Computed values

PdCu5Zn6 in Cmmm, no. 65; r2SCAN meta-GGA; imaginary part of the interband dielectric function at 3 eV 9.6; imaginary part of the interband dielectric function at 5 eV 5.9
SrZn2Ge2 in C2/m, no. 12; r2SCAN meta-GGA; imaginary part of the interband dielectric function at 0.5 eV 14; imaginary part of the interband dielectric function at 0.75 eV 25; imaginary part of the interband dielectric function at 1 eV 33; imaginary part of the interband dielectric function at 1.25 eV 24; imaginary part of the interband dielectric function at 1.5 eV 28; imaginary part of the interband dielectric function at 2 eV 27
Pd6AuAl2 in C2/m, no. 12; r2SCAN meta-GGA; imaginary part of the interband dielectric function at 3 eV 10; imaginary part of the interband dielectric function at 5 eV 5.3
LaCu in Pm-3m, no. 221; r2SCAN meta-GGA; imaginary part of the interband dielectric function at 0.5 eV 25; imaginary part of the interband dielectric function at 0.75 eV 23; imaginary part of the interband dielectric function at 1 eV 19; imaginary part of the interband dielectric function at 1.25 eV 15; imaginary part of the interband dielectric function at 1.5 eV 15; imaginary part of the interband dielectric function at 2 eV 14
CaCo4Sn6 in I-42m, no. 121; r2SCAN meta-GGA; imaginary part of the interband dielectric function at 3 eV 20; imaginary part of the interband dielectric function at 5 eV 10
TaNb2C2 in R-3m, no. 166; r2SCAN meta-GGA; imaginary part of the interband dielectric function at 0.5 eV 57; imaginary part of the interband dielectric function at 0.75 eV 41; imaginary part of the interband dielectric function at 1 eV 33; imaginary part of the interband dielectric function at 1.25 eV 29; imaginary part of the interband dielectric function at 1.5 eV 27; imaginary part of the interband dielectric function at 2 eV 20
Ta2NbP in Cmcm; r2SCAN meta-GGA; imaginary part of the interband dielectric function at 3 eV 18; imaginary part of the interband dielectric function at 5 eV 12
Sc3RuRh2 in P4/mmm, no. 123; r2SCAN meta-GGA; imaginary part of the interband dielectric function at 3 eV 10; imaginary part of the interband dielectric function at 5 eV 14
Pt6CuIn in P4/mmm; r2SCAN meta-GGA; imaginary part of the interband dielectric function at 0.5 eV 73; imaginary part of the interband dielectric function at 0.75 eV 58; imaginary part of the interband dielectric function at 1 eV 43; imaginary part of the interband dielectric function at 1.25 eV 35; imaginary part of the interband dielectric function at 1.5 eV 28; imaginary part of the interband dielectric function at 2 eV 22
Nb2Fe3Ga in P63/mmc, no. 194; r2SCAN meta-GGA; imaginary part of the interband dielectric function at 3 eV 17; imaginary part of the interband dielectric function at 5 eV 9.0
YScAl in Cmcm, no. 63; r2SCAN meta-GGA; imaginary part of the interband dielectric function at 0.5 eV 26; imaginary part of the interband dielectric function at 0.75 eV 32; imaginary part of the interband dielectric function at 1 eV 17; imaginary part of the interband dielectric function at 1.25 eV 22; imaginary part of the interband dielectric function at 1.5 eV 26; imaginary part of the interband dielectric function at 2 eV 21
Ta3NbMn4 in Pmmm; r2SCAN meta-GGA; imaginary part of the interband dielectric function at 3 eV 29; imaginary part of the interband dielectric function at 5 eV 16